* strontium calcium manganese oxide Sr3CaMn2O8 [P4mm]: r²SCAN+U distance between the nearest manganese and oxygen atoms 1.88 Å, distance between the nearest calcium and oxygen atoms 2.39 Å, distance between the nearest strontium and oxygen atoms 2.39 Å
* C6H24F2N12O10P2 [P1]: r²SCAN+rVV10 distance between the nearest hydrogen and oxygen atoms 0.98 Å, distance between the nearest hydrogen and nitrogen atoms 1.01 Å, distance between the nearest carbon and oxygen atoms 1.24 Å, distance between the nearest carbon and nitrogen atoms 1.32 Å, distance between the nearest phosphorus and oxygen atoms 1.49 Å, distance between the nearest phosphorus and fluorine atoms 1.58 Å
* FeGeF6 [P-1]: r²SCAN+U distance between the nearest germanium and fluorine atoms 1.79 Å, distance between the nearest iron and fluorine atoms 2.04 Å
* La4FeAu [C2/c]: DFT-r2SCAN distance between the nearest lanthanum and iron atoms 2.88 Å, distance between the nearest lanthanum and gold atoms 3.18 Å
* Ti-V-Co compound TiVCo2 [P4/mmm]: DFT-r2SCAN distance between the nearest titanium and cobalt atoms 2.55 Å, distance between the nearest vanadium and cobalt atoms 2.55 Å
* AlPd7P2Te2 [I4/mmm]: DFT-r2SCAN distance between the nearest palladium and phosphorus atoms 2.31 Å, distance between the nearest palladium and tellurium atoms 2.73 Å, distance between the nearest palladium and aluminum atoms 2.76 Å
* Mn-Co compound MnCo [Cmmm]: DFT-r2SCAN first-neighbor distance r(Co–Co) 2.43 Å, distance between the nearest manganese and cobalt atoms 2.46 Å
* indium gallium vanadium fluoride InGaVF6 [P312]: r²SCAN+U distance between the nearest gallium and fluorine atoms 1.90 Å, distance between the nearest vanadium and fluorine atoms 2.09 Å, distance between the nearest indium and fluorine atoms 2.75 Å
* FeRh3Pt12 [P4/mmm]: DFT-r2SCAN distance between the nearest iron and platinum atoms 2.73 Å, first-neighbor distance r(Pt–Pt) 2.73 Å, distance between the nearest rhodium and platinum atoms 2.74 Å
* sodium bismuth telluride Na8Bi2Te [Immm]: r²SCAN+rVV10 distance between the nearest sodium and tellurium atoms 3.11 Å, first-neighbor distance r(Na–Na) 3.15 Å, distance between the nearest sodium and bismuth atoms 3.21 Å
* Mg-Zn-In compound Mg6Zn6In [Immm]: DFT-r2SCAN first-neighbor distance r(Zn–Zn) 2.63 Å, distance between the nearest magnesium and zinc atoms 2.82 Å, distance between the nearest magnesium and indium atoms 3.08 Å
* K2Dy4Cu4Se9 [C2/m]: DFT-r2SCAN distance between the nearest copper and selenium atoms 2.44 Å, distance between the nearest dysprosium and selenium atoms 2.79 Å, distance between the nearest potassium and selenium atoms 3.27 Å
* C18H16Cl2N2O10 [P-1]: r²SCAN+rVV10 distance between the nearest hydrogen and oxygen atoms 1.01 Å, distance between the nearest carbon and hydrogen atoms 1.08 Å, distance between the nearest oxygen and nitrogen atoms 1.22 Å, distance between the nearest carbon and oxygen atoms 1.23 Å, first-neighbor distance r(C–C) 1.38 Å, distance between the nearest carbon and chlorine atoms 1.73 Å
* La-Ag-Al compound LaAg10Al2 [Fmmm]: DFT-r2SCAN first-neighbor distance r(Ag–Ag) 2.70 Å, distance between the nearest silver and aluminum atoms 2.70 Å, distance between the nearest lanthanum and silver atoms 3.31 Å
* V-Co-Pt compound V2Co2Pt [P4/mbm]: DFT-r2SCAN distance between the nearest vanadium and cobalt atoms 2.34 Å, distance between the nearest cobalt and platinum atoms 2.61 Å
* lithium strontium manganese bromide Li2SrMnBr6 [R3]: r²SCAN+U+rVV10 distance between the nearest lithium and bromine atoms 2.62 Å, distance between the nearest manganese and bromine atoms 2.69 Å, distance between the nearest strontium and bromine atoms 2.98 Å
* C10H12As2Cl4O2S2 [P21/c]: r²SCAN+rVV10 distance between the nearest carbon and hydrogen atoms 1.08 Å, distance between the nearest carbon and oxygen atoms 1.36 Å, first-neighbor distance r(C–C) 1.39 Å, distance between the nearest carbon and sulfur atoms 1.84 Å, distance between the nearest arsenic and chlorine atoms 2.22 Å
* Sr-Cu-Zn-Ga compound SrCuZn2Ga [Imm2]: DFT-r2SCAN distance between the nearest copper and gallium atoms 2.48 Å, distance between the nearest copper and zinc atoms 2.50 Å, distance between the nearest strontium and zinc atoms 3.27 Å
* cesium rubidium plutonium oxide CsRbPuO3 [C2/c]: r²SCAN+U distance between the nearest plutonium and oxygen atoms 2.06 Å, distance between the nearest cesium and oxygen atoms 2.84 Å, distance between the nearest rubidium and oxygen atoms 3.08 Å
* cesium beryllium chloride Cs3Be2Cl8 [R-3m]: r²SCAN+rVV10 distance between the nearest beryllium and chlorine atoms 2.01 Å, distance between the nearest cesium and chlorine atoms 3.50 Å
* neptunium plutonium scandium phosphide Np2PuScP4 [P2/m]: DFT-r2SCAN distance between the nearest scandium and phosphorus atoms 2.76 Å, distance between the nearest plutonium and phosphorus atoms 2.82 Å, distance between the nearest neptunium and phosphorus atoms 2.83 Å
* cobalt platinum germanide CoPtGe [P21/m]: DFT-r2SCAN distance between the nearest cobalt and germanium atoms 2.44 Å, distance between the nearest platinum and germanium atoms 2.48 Å
* Y-Cu-Al compound Y11Cu4Al9 [Cmmm]: DFT-r2SCAN distance between the nearest yttrium and copper atoms 2.80 Å, first-neighbor distance r(Al–Al) 2.84 Å, distance between the nearest copper and aluminum atoms 2.85 Å, distance between the nearest yttrium and aluminum atoms 3.10 Å
* Hf-Ni-Ga compound HfNiGa2 [Cmcm]: DFT-r2SCAN distance between the nearest nickel and gallium atoms 2.42 Å, distance between the nearest hafnium and nickel atoms 2.68 Å